Computed values

compound & symmetry & functional & remark & result \\
\hline
CuPo & F$\bar{4}$3m, no. 216 & PET-MAD-S 1.6 (machine-learned potential) & - & conventional cell volume 219.5 Å³; number of formula units Z 4; volume per atom 27.44 Å³ \\
U$_3$Sb$_2$N$_2$ & I4/mmm, no. 139 & PBE & - & conventional cell volume (Z = 2) 290.6 Å³ \\
Mg-Pt-Ga compound Mg$_2$PtGa & P6$_3$/mmc, no. 194 & r2SCAN & - & conventional cell volume (Z = 2) 141.6 Å³ \\
Ag$_2$SbAlTe$_4$ & I$\bar{4}$, no. 82 & PBEsol & - & conventional cell volume (Z = 2) 525.5 Å³ \\
sodium potassium manganese fluoride (NaKMnF$_4$) & I4mm, no. 107 & PBEsol+U & - & conventional cell volume 216.9 Å³; number of atoms in the cell 14; volume per atom 15.50 Å³ \\
jeppeite (potassium hexatitanate) & - & rev-vdW-DF2 & - & conventional cell volume 535.5 Å³; number of formula units Z 2 \\
C$_2$Cl$_4$N$_3$Bi & Cmcm, no. 63 & rVV10 & - & conventional cell volume 818.3 Å³; number of formula units Z 4 \\
Ti2TaBi & P4/mmm & PET-OMat-S (machine-learned potential) & - & conventional cell volume (4 atoms) 76.39 Å³ \\
halite (common salt) & - & PET-OMat-S (machine-learned potential) & - & conventional cell volume (Z = 4) 184.7 Å³ \\
cadmium dichloride & R$\bar{3}$m, no. 166 & revPBE & it relaxed far from the starting structure & conventional cell volume (hexagonal axes, Z = 3) 324.4 Å³; volume per atom 36.04 Å³ \\
cubic gallium monoarsenide & - & MACE-MPA-0 (machine-learned potential) & - & conventional cell volume 189.0 Å³; number of atoms in the cell 8 \\
rubidium gold bromide (Rb$_3$Au$_2$Br) & I4/mmm, no. 139 & r2SCAN & - & conventional cell volume (12 atoms) 503.4 Å³ \\